We ran GFN1-xTB (tight binding) on ZrSi₂N₄ (Cc, #9) and found that its unit cell volume (28 atoms) is 328.6 Å³ and its volume per atom is 11.74 Å³.

We ran vdW-DF-C09 on CsSbS₂ (R3̄m, #166) and found that its unit cell volume (hexagonal axes, Z = 3) is 346.2 Å³ and its volume per atom is 28.85 Å³.

When ZnNi₂Si₂ (P3̄m1, #164) is calculated with DFT-r2SCAN, the unit cell volume is 62.30 Å³ and the number of atoms in the cell is 5.

When Sn4GeSi3 (Cm) is calculated with SG4, the unit cell volume is 433.9 Å³, the number of formula units Z is 2 and the volume per atom is 27.12 Å³.

When Sn₂ZrO₆ (P3̄1m, #162) is calculated with DFT-PBEsol, the volume of the conventional unit cell is 109.9 Å³, the number of formula units Z is 1 and the volume per atom is 12.21 Å³.

When SnEu₂Cl₆ (P6̄2m, #189) is calculated with r2SCAN+rVV10, the volume of the unit cell (9 atoms) is 217.1 Å³ and the volume per atom is 24.12 Å³.

When Co₂SmP₂ (I4/mmm, #139) is calculated with DFT-PBEsol, the unit cell volume (Z = 2) is 139.2 Å³ and the volume per atom is 13.92 Å³.

We ran DFT-r2SCAN on Ga₂Al₃Zn₃ (R3̄m, #166) and found that its unit-cell volume (hexagonal axes, Z = 3) is 378.2 Å³ and its volume per atom is 15.76 Å³.

When ordered Si₀.₁₂₅Ge₀.₈₇₅ (Cm, #8) is calculated with PET-OMAD-S (machine-learned potential), the volume of the conventional unit cell is 357.7 Å³ and the number of atoms in the cell is 16.

We ran DFT-PBEsol on W₂TaN₃ (Cm, #8) and found that its conventional cell volume (Z = 2) is 122.9 Å³.

When In₃RhPd₂ (P3̄m1, #164) is calculated with SevenNet-0 (machine-learned potential), the cell volume is 106.4 Å³, the number of formula units Z is 1 and the volume per atom is 17.73 Å³.

When Hg₂Mg₃Se₅ (R3m, #160) is calculated with SevenNet-l3i5 (machine-learned potential), the cell volume V (hexagonal axes) is 857.8 Å³, the number of formula units Z is 3 and the volume per atom is 28.59 Å³.

We ran DFT-r2SCAN on Fe₂MgO₄ (I4̄3d, #220) and found that its cell volume is 1393 Å³, its number of atoms in the cell is 84 and its volume per atom is 16.58 Å³.

We ran DFT (LDA) on Ag₄PdRh (Pmmm, #47) and found that its conventional cell volume (6 atoms) is 91.67 Å³ and its volume per atom is 15.28 Å³.

When In3AsP2 (P4mm) is calculated with PET-OMat-S (machine-learned potential), the unit cell volume (Z = 1) is 138.0 Å³.

When In6BSb7 (R3) is calculated with SevenNet-0+D3(BJ) (machine-learned potential), the unit cell volume (hexagonal axes) is 1333 Å³, the number of atoms in the cell is 42 and the volume per atom is 31.73 Å³.